{"formula": "Zr3PdPt2Zn2In", "sg": "Amm2", "xc": "r2SCAN", "Zn quadrupolar coupling magnitude [MHz]": 4.25, "highest nuclear quadrupole resonance frequency of zinc [MHz]": 1.15, "electric field gradient Vzz at In [×10²¹ V/m²]": 6.10, "η of the EFG at In": 0.82, "In quadrupolar coupling magnitude [MHz]": 114, "highest nuclear quadrupole resonance frequency of indium [MHz]": 17.9}
{"formula": "C7H7CoNO6", "sg": "C2/c", "xc": "r2SCAN+rVV10", "Co quadrupolar coupling magnitude [MHz]": 121, "highest nuclear quadrupole resonance frequency of cobalt [MHz]": 25.6}
{"formula": "molybdenum chromium arsenide MoCrAs₃", "sg": "C2/m", "xc": "r2SCAN", "Cr quadrupolar coupling magnitude [MHz]": 12.8, "highest nuclear quadrupole resonance frequency of chromium [MHz]": 6.52}
{"formula": "lanthanum magnesium zinc germanide LaMgZn₂Ge₂", "sg": "P3̄m1", "xc": "r2SCAN", "Mg quadrupolar coupling magnitude [MHz]": 1.68, "highest nuclear quadrupole resonance frequency of magnesium [MHz]": 0.504, "electric field gradient Vzz at Zn [×10²¹ V/m²]": 3.29, "η of the EFG at Zn": 0.00, "Zn quadrupolar coupling magnitude [MHz]": 9.70, "highest nuclear quadrupole resonance frequency of zinc [MHz]": 2.91}
{"formula": "calcium lanthanum tantalum nitride Ca₂LaTaN₄", "sg": "Pmn2₁", "xc": "r2SCAN", "La quadrupolar coupling magnitude [MHz]": 29.7, "highest nuclear quadrupole resonance frequency of lanthanum [MHz]": 6.30, "electric field gradient Vzz at Ta [×10²¹ V/m²]": 24.0, "η of the EFG at Ta": 0.28, "Ta quadrupolar coupling magnitude [MHz]": 1839, "highest nuclear quadrupole resonance frequency of tantalum [MHz]": 391}
{"formula": "scandium titanium arsenide ScTiAs", "sg": "I4/mmm", "xc": "r2SCAN", "Ti quadrupolar coupling magnitude [MHz]": 12.7, "highest nuclear quadrupole resonance frequency of titanium [MHz]": 2.67, "electric field gradient Vzz at As [×10²¹ V/m²]": 2.30, "η of the EFG at As": 0.04, "As quadrupolar coupling magnitude [MHz]": 17.3, "highest nuclear quadrupole resonance frequency of arsenic [MHz]": 8.66}
{"formula": "MnOAt₂", "sg": "C2/m", "xc": "r2SCAN+U+rVV10", "O quadrupolar coupling magnitude [MHz]": 4.43, "highest nuclear quadrupole resonance frequency of oxygen [MHz]": 1.30}
{"formula": "barium platinum indium germanide Ba₂Pt₄In₃Ge", "sg": "P4̄m2", "xc": "r2SCAN", "Ge quadrupolar coupling magnitude [MHz]": 14.2, "highest nuclear quadrupole resonance frequency of germanium [MHz]": 2.37}
{"formula": "RbCaUBr6", "sg": "P-31c", "xc": "r2SCAN+U", "Ca quadrupolar coupling magnitude [MHz]": 0.019, "highest nuclear quadrupole resonance frequency of calcium [MHz]": 0.004, "electric field gradient Vzz at Br [×10²¹ V/m²]": -7.18, "η of the EFG at Br": 0.42, "Br quadrupolar coupling magnitude [MHz]": 53.6, "highest nuclear quadrupole resonance frequency of bromine [MHz]": 27.6}
{"formula": "Hf2TiZnN", "sg": "P4/mmm", "xc": "r2SCAN", "Ti quadrupolar coupling magnitude [MHz]": 66.6, "highest nuclear quadrupole resonance frequency of titanium [MHz]": 14.3, "electric field gradient Vzz at Zn [×10²¹ V/m²]": -1.25, "η of the EFG at Zn": 0.00, "Zn quadrupolar coupling magnitude [MHz]": 3.70, "highest nuclear quadrupole resonance frequency of zinc [MHz]": 1.11}
{"formula": "TiVCr intermetallic", "sg": "Cmcm", "xc": "r2SCAN", "V quadrupolar coupling magnitude [MHz]": 0.509, "highest nuclear quadrupole resonance frequency of vanadium [MHz]": 0.101, "electric field gradient Vzz at Cr [×10²¹ V/m²]": -0.84, "η of the EFG at Cr": 0.38, "Cr quadrupolar coupling magnitude [MHz]": 3.04, "highest nuclear quadrupole resonance frequency of chromium [MHz]": 1.55}
{"formula": "Sc₆CoGa₂ intermetallic", "sg": "P6̄2m", "xc": "r2SCAN", "Ga quadrupolar coupling magnitude [MHz]": 45.4, "highest nuclear quadrupole resonance frequency of gallium [MHz]": 22.7}
{"formula": "LiLaOS", "sg": "P4/nmm", "xc": "r2SCAN", "La quadrupolar coupling magnitude [MHz]": 44.2, "highest nuclear quadrupole resonance frequency of lanthanum [MHz]": 9.48, "electric field gradient Vzz at O [×10²¹ V/m²]": 0.78, "η of the EFG at O": 0.00, "O quadrupolar coupling magnitude [MHz]": 0.485, "highest nuclear quadrupole resonance frequency of oxygen [MHz]": 0.146}
{"formula": "calcium lanthanum copper sulfide CaLaCuS₃", "sg": "Pnma", "xc": "r2SCAN", "La quadrupolar coupling magnitude [MHz]": 24.3, "highest nuclear quadrupole resonance frequency of lanthanum [MHz]": 4.94, "electric field gradient Vzz at Cu [×10²¹ V/m²]": 1.56, "η of the EFG at Cu": 0.23, "Cu quadrupolar coupling magnitude [MHz]": 8.27, "highest nuclear quadrupole resonance frequency of copper [MHz]": 4.17}
{"formula": "Na₃MoO₃N", "sg": "Pmn2₁", "xc": "r2SCAN", "N quadrupolar coupling magnitude [MHz]": 1.08, "highest nuclear quadrupole resonance frequency of nitrogen [MHz]": 0.859}
{"formula": "lithium copper plutonium oxide LiCuPu₂O₈", "sg": "Cmmm", "xc": "r2SCAN+U", "Cu quadrupolar coupling magnitude [MHz]": 71.9, "highest nuclear quadrupole resonance frequency of copper [MHz]": 36.6}
{"formula": "CaMg₂ intermetallic", "sg": "I4/mmm", "xc": "r2SCAN", "Mg quadrupolar coupling magnitude [MHz]": 0.312, "highest nuclear quadrupole resonance frequency of magnesium [MHz]": 0.093}
{"formula": "Zr2CuAs", "sg": "Amm2", "xc": "r2SCAN", "As quadrupolar coupling magnitude [MHz]": 27.6, "highest nuclear quadrupole resonance frequency of arsenic [MHz]": 15.2}
{"formula": "LiLaGeO₄", "sg": "Pbcn", "xc": "r2SCAN", "La quadrupolar coupling magnitude [MHz]": 39.1, "highest nuclear quadrupole resonance frequency of lanthanum [MHz]": 8.36, "electric field gradient Vzz at Ge [×10²¹ V/m²]": -5.38, "η of the EFG at Ge": 0.03, "Ge quadrupolar coupling magnitude [MHz]": 25.5, "highest nuclear quadrupole resonance frequency of germanium [MHz]": 4.25}
{"formula": "manganese vanadium bromide MnV₂Br₆", "sg": "C2/m", "xc": "r2SCAN+U+rVV10", "V quadrupolar coupling magnitude [MHz]": 0.354, "highest nuclear quadrupole resonance frequency of vanadium [MHz]": 0.075}
{"formula": "manganese titanium selenide MnTiSe₃", "sg": "C2/m", "xc": "r2SCAN", "Ti quadrupolar coupling magnitude [MHz]": 4.04, "highest nuclear quadrupole resonance frequency of titanium [MHz]": 0.862}
{"formula": "calcium lanthanum hafnium oxide CaLa₂HfO₆", "sg": "R3", "xc": "r2SCAN", "Hf quadrupolar coupling magnitude [MHz]": 604, "highest nuclear quadrupole resonance frequency of hafnium [MHz]": 129}
{"formula": "chromium nickel silicide CrNiSi", "sg": "Pnma", "xc": "r2SCAN", "Ni quadrupolar coupling magnitude [MHz]": 8.24, "highest nuclear quadrupole resonance frequency of nickel [MHz]": 4.42, "electric field gradient Vzz at Si [×10²¹ V/m²]": 1.77, "η of the EFG at Si": 0.62}
{"formula": "lanthanum chromium carbide LaCr₂C₂", "sg": "I4/mmm", "xc": "r2SCAN", "Cr quadrupolar coupling magnitude [MHz]": 10.7, "highest nuclear quadrupole resonance frequency of chromium [MHz]": 5.37, "electric field gradient Vzz at C [×10²¹ V/m²]": 1.15, "η of the EFG at C": 0.00}
{"formula": "hafnium zirconium arsenide HfZr₂As₃", "sg": "Immm", "xc": "r2SCAN", "Zr quadrupolar coupling magnitude [MHz]": 2.98, "highest nuclear quadrupole resonance frequency of zirconium [MHz]": 0.893}
{"formula": "CuGaI₂Br₂", "sg": "C2", "xc": "r2SCAN+rVV10", "Ga quadrupolar coupling magnitude [MHz]": 3.90, "highest nuclear quadrupole resonance frequency of gallium [MHz]": 1.95, "electric field gradient Vzz at I [×10²¹ V/m²]": 54.4, "η of the EFG at I": 0.62, "I quadrupolar coupling magnitude [MHz]": 906, "highest nuclear quadrupole resonance frequency of iodine [MHz]": 255}
{"formula": "LaCeO2I2", "sg": "P4mm", "xc": "r2SCAN+rVV10", "O quadrupolar coupling magnitude [MHz]": 0.331, "highest nuclear quadrupole resonance frequency of oxygen [MHz]": 0.099}
{"formula": "Mg8Pd2Cu", "sg": "C2/m", "xc": "r2SCAN", "Cu quadrupolar coupling magnitude [MHz]": 6.65, "highest nuclear quadrupole resonance frequency of copper [MHz]": 3.50}
{"formula": "molybdenum cobalt boride Mo₂CoB₂", "sg": "Immm", "xc": "r2SCAN", "Co quadrupolar coupling magnitude [MHz]": 35.1, "highest nuclear quadrupole resonance frequency of cobalt [MHz]": 6.95, "electric field gradient Vzz at B [×10²¹ V/m²]": -0.43, "η of the EFG at B": 0.92, "B quadrupolar coupling magnitude [MHz]": 0.423, "highest nuclear quadrupole resonance frequency of boron [MHz]": 0.239}
{"formula": "calcium aluminum iridium oxide CaAlIrO₆", "sg": "P3̄1c", "xc": "r2SCAN", "Al quadrupolar coupling magnitude [MHz]": 1.70, "highest nuclear quadrupole resonance frequency of aluminum [MHz]": 0.452, "electric field gradient Vzz at O [×10²¹ V/m²]": 6.73, "η of the EFG at O": 0.39, "O quadrupolar coupling magnitude [MHz]": 4.16, "highest nuclear quadrupole resonance frequency of oxygen [MHz]": 1.21}
{"formula": "CaCuSb2", "sg": "P4/nmm", "xc": "r2SCAN", "Cu quadrupolar coupling magnitude [MHz]": 1.21, "highest nuclear quadrupole resonance frequency of copper [MHz]": 0.607}
{"formula": "Ca2Au3Zn4Al", "sg": "P-4m2", "xc": "r2SCAN", "Al quadrupolar coupling magnitude [MHz]": 3.99, "highest nuclear quadrupole resonance frequency of aluminum [MHz]": 1.20}